DFT results

compound	space group	functional	longest distance from Ge to its first shell of neighbours [Å]
Mg$_2$Ge	Pnma	r²SCAN	3.094